According to DFT-r2SCAN, Zr2AlC MAX phase has a zirconium 4d occupation number per atom of 2.9, a centre of gravity of the occupied Zr 4d states with respect to the Fermi energy of -2.26 eV, an aluminum 3p occupation number per atom of 2.2, a centre of gravity of the occupied Al 3p states with respect to the Fermi energy of -1.87 eV, a carbon 2p occupation number per atom of 3.3 and a centre of gravity of the occupied C 2p states with respect to the Fermi energy of -3.03 eV.
According to DFT-r2SCAN, Zr4FeAu (P4/mcc, #124) (remark: metallic, and in good metals electrons carry most of the heat) has a B/G of 3.81, a longitudinal sound velocity vL of 4.19 km/s, a sound velocity vT (shear mode) of 1.85 km/s, an average acoustic velocity of 2.09 km/s, a Debye temperature TD of 228 K and a κL,min of 0.59 W/m-K.
According to DFT-r2SCAN, BaPdNpS3 (P2_1/m, #11) has a density of states at the Fermi level with spin-orbit coupling of 0.40 per eV per atom.
At the DFT-r2SCAN level, AgMgAlF6 (P-31c) shows an electron band mass of 0.61 m0.
At the r2SCAN+rVV10 level, Ba2AgBi3 (Pmm2) shows an ωp of 2.49 eV, an rms electron group velocity at EF of 5.07 ×10⁵ m/s, a product of electrical resistivity ρ and carrier mean free path λ of 42.0 ×10⁻¹⁶ Ω m², an ωp,min of 2.12 eV, an ωp,max of 2.91 eV and a product of resistivity and electron mean free path along the most favourable axis of 30.8 ×10⁻¹⁶ Ω m².
According to DFT-HSE06, a (001)-oriented surface of cebaite-(Ce) (Ba3Ce2(CO3)5F2) (outermost layer F, subsurface Ba, from the bulk band edges) has a surface electron affinity of -0.05 eV.
At the r2SCAN with HSE06 band edges level, In on Nb's site in B-Nb2O5 (C2/c) (remark: further charges may be stable) shows an E(-/2-) - E_VBM of 1.12 eV and an E_CBM - E(-/2-) of 2.95 eV.
According to r2SCAN with HSE06 band edges, a crystalline Zr3TiC4 electrode on amorphous hafnium silicate, interfacial oxygen 4.5 nm⁻² (remark: a learned potential made the glass; doubtful) has a p-type barrier height of 4.787 eV.